Calculated properties

Q: What does LDA give for ordered CsVTe0.5S0.5Se2 (space group P1, #1)?
A: The unit-cell volume is 287.1 Å³ and the number of atoms in the cell is 10.

Q: What does TM give for TaRu2Ge (space group Fm-3m)?
A: The unit-cell volume is 233.8 Å³ and the number of atoms in the cell is 16.

Q: What does GGA-PBEsol give for PbSi5C4Ge2 (space group P3m1)?
A: The unit-cell volume (Z = 1) is 174.0 Å³.

Q: What does r²SCAN give for Ti6Mo2Cu3Ni (space group I4mm, #107)?
A: The unit-cell volume (24 atoms) is 351.5 Å³ and the volume per atom is 14.65 Å³.

Task: estimate the r²SCAN result for Mg2VB6 (space group R-3m, #166).
Answer: unit-cell volume (hexagonal axes) 243.0 Å³, number of atoms in the cell 27 and volume per atom 9.000 Å³

Task: estimate the r²SCAN result for FeW2N5 (space group C2221).
Answer: unit-cell volume (32 atoms) 498.9 Å³ and volume per atom 15.59 Å³

Q: What does r²SCAN give for SnGeO4 (space group P-421m, #113)?
A: The unit-cell volume is 127.9 Å³ and the number of formula units Z is 2.

Q: What does r²SCAN+rVV10 give for GaSi2Se (space group P-3m1)?
A: The unit-cell volume (16 atoms) is 358.2 Å³ and the volume per atom is 22.39 Å³.

Task: estimate the HSE06 result for Pd2InGa (space group Cmmm).
Answer: unit-cell volume 128.2 Å³ and number of atoms in the cell 8

Task: estimate the PET-OMat-S (machine-learned potential) result for γ-TiCu (space group P4/nmm, #129).
Answer: unit-cell volume (Z = 2) 57.37 Å³

Task: estimate the rev-vdW-DF2 result for HgSnS2 (space group P4/mmm).
Answer: unit-cell volume 93.54 Å³ and number of atoms in the cell 4

Task: estimate the r²SCAN+rVV10 result for TiTa5 (space group C2/m, #12).
Answer: unit-cell volume 212.5 Å³ and number of atoms in the cell 12

Q: What does HSE06 give for Au2ZnGeSe4 (space group I-4)?
A: The unit-cell volume (16 atoms) is 392.6 Å³.

Task: estimate the r²SCAN result for Sc7Al3 (space group Immm).
Answer: unit-cell volume (Z = 2) 431.8 Å³ and volume per atom 21.59 Å³

Task: estimate the rVV10 result for BiInSe3 (space group R3m, #160).
Answer: unit-cell volume (hexagonal axes) 423.0 Å³ and number of formula units Z 3

Task: estimate the HSE06 result for Mn2V3O8 (space group P63).
Answer: unit-cell volume (26 atoms) 288.3 Å³ and volume per atom 11.09 Å³

Q: What does r²SCAN give for marcasite-type OsP2 (space group Pnnm, #58)?
A: The unit-cell volume is 88.70 Å³, the number of formula units Z is 2 and the volume per atom is 14.78 Å³.

Q: What does OFR2 give for PdAl4Si (space group R-3m, #166)?
A: The unit-cell volume (hexagonal axes, 18 atoms) is 312.3 Å³ and the volume per atom is 17.35 Å³.

Task: estimate the PET-MAD-S 1.6 (machine-learned potential) result for KHBr2 (space group I4/mcm, #140).
Answer: unit-cell volume 442.9 Å³ and number of formula units Z 4

Task: estimate the PW91 result for NaNbO3 (space group Pm-3m, #221).
Answer: unit-cell volume 62.81 Å³, number of atoms in the cell 5 and volume per atom 12.56 Å³

Task: estimate the r²SCAN+rVV10 result for Li2Ti2MoOF14 (space group I41/a, #88).
Answer: unit-cell volume 2006 Å³, number of atoms in the cell 160 and volume per atom 12.54 Å³

Task: estimate the PET-OMat-S (machine-learned potential) result for ZrNbSiGe (space group Pmm2, #25).
Answer: unit-cell volume (8 atoms) 141.9 Å³

Q: What does BLYP give for YZn2AlGa (space group F222, #22)?
A: The unit-cell volume (20 atoms) is 387.8 Å³.

Q: What does r²SCAN give for Rb2CuTlF6 (space group Fm-3m)?
A: The unit-cell volume is 657.9 Å³, the number of formula units Z is 4 and the volume per atom is 16.45 Å³.

Task: estimate the r²SCAN+rVV10 result for ordered RhIn0.8Al0.2 (space group Cmmm, #65).
Answer: unit-cell volume 313.6 Å³ and number of atoms in the cell 20

Task: estimate the rev-vdW-DF2 result for NbP6O12 (space group R-3, #148).
Answer: unit-cell volume (hexagonal axes, Z = 3) 822.1 Å³

Q: What does r²SCAN+D3(BJ)-ATM give for Nb4Ru5Zn (space group P4/mmm)?
A: The unit-cell volume is 152.1 Å³ and the number of formula units Z is 1.

Task: estimate the rev-vdW-DF2 result for PtSeS (space group P3m1).
Answer: unit-cell volume (Z = 1) 57.56 Å³

Q: What does HSE06 give for Ti6Al2O (space group Fm-3m, #225)?
A: The unit-cell volume (Z = 4) is 534.8 Å³.

Task: estimate the SevenNet-l3i5 (machine-learned potential) result for SnO2 (space group Fd-3m, #227).
Answer: unit-cell volume (24 atoms) 715.4 Å³

Q: What does r²SCAN+D3(BJ) give for Ti2SiAsTe2 (space group P-4m2, #115)?
A: The unit-cell volume (Z = 1) is 124.1 Å³.

Q: What does r²SCAN give for BaCu3Zn2 (space group P6/mmm, #191)?
A: The unit-cell volume (6 atoms) is 106.9 Å³ and the volume per atom is 17.81 Å³.